First-principles data

With r2SCAN, we obtain for Rh2GaAl (Fm-3m) a volume of 13.3 Å³/atom.
With r2SCAN, we obtain for monoclinic ZnCuNi (#15) a field gradient Vzz (Ni) of -2.05 ×10²¹ V/m², a field gradient's asymmetry (Ni) of 0.42, a quadrupole coupling size (Ni) of 8.02 MHz, a highest NQR line (Ni) of 4.13 MHz, a field gradient Vzz (Cu) of 1.65 ×10²¹ V/m² and a field gradient's asymmetry (Cu) of 0.41.
Calculations on Ba2RuRhSi2 (P-4m2) with r2SCAN+rVV10 yield a magnetisation of 0.049 T and a spin polarisation at Fermi level of 45 %.
With r2SCAN+rVV10, we obtain for rhombohedral RbRuN6H18Cl4O8 (#148) a mean Bader charge (Rb) of 0.91 e, a mean Bader charge (Ru) of 1.42 e, a mean Bader charge (O) of -1.07 e, a mean Bader charge (N) of -1.14 e, a mean Bader charge (H) of 0.44 e and a mean Bader charge (Cl) of 1.28 e.
Calculations on monoclinic BiY6As2Te3 (#12) with r2SCAN+rVV10 yield an absorption of a small sphere in water (400 to 700 nm) of 11 μm²/μm³ and an absorption of a small sphere in water (700 to 1350 nm) of 14 μm²/μm³.
Calculations on valence-band holes in rhombohedral InCdPSe (#160) with r2SCAN + SOC (remark: The undoped crystal's own electrons and holes change the coefficient by 10 μV/K or more up to 10¹⁸ per cm³ at 900 K, and the second set's often at heavier doping and lower temperature too. Those values hang on the gap, and on giving electrons and holes the same relaxation time. r2SCAN usually makes a gap too narrow. HSE06 gives these bands a gap of 1.29 eV) yield a Seebeck coefficient at 300 K (doping 1e+18 per cm³) of 469 μV/K, a Seebeck coefficient at 300 K (doping 1e+19 per cm³) of 283 μV/K, a Seebeck coefficient at 300 K (doping 1e+20 per cm³) of 136 μV/K and a Seebeck coefficient at 300 K (doping 1e+21 per cm³) of 54 μV/K.
With r2SCAN+rVV10, we obtain for tetragonal BiSn2Sr (#123) a resistivity times mean free path along worst axis of 12.5 ×10⁻¹⁶ Ω m².
With r2SCAN, we obtain for monoclinic SnZnAsP (#9) an energy above hull of 2 meV/atom, a cohesive energy of 3.01 eV/atom, a density of 5.04 g/cm³ and a formation energy with spin-orbit coupling of -0.264 eV/atom.
Calculations on CuNi2O4 (Fd-3m) with r2SCAN yield a net magnetic moment of 0.14 μB/atom.
With r2SCAN with HSE06 band edges, we obtain for N on W's site in Mg3WN4 (Pmn21) a unpaired electrons (charge +3) of 0.00, a unpaired electrons (charge +2) of 1, a unpaired electrons (charge +1) of 0.00, a unpaired electrons (charge 0) of 1 and a unpaired electrons (charge -1) of 0.00.
With r2SCAN, we obtain for trigonal Pt2BiO6 (#162) an interband ε2 (0.5 eV) of 17, an interband ε2 (0.75 eV) of 11, an interband ε2 (1 eV) of 5.3, an interband ε2 (1.25 eV) of 2.3, an interband ε2 (1.5 eV) of 1.6 and an interband ε2 (2 eV) of 0.87.
Calculations on tetragonal CuRuMo2 (#99) with PBEsol yield a lowest optical phonon at the zone centre (negative if imaginary) of 91.18 cm⁻¹.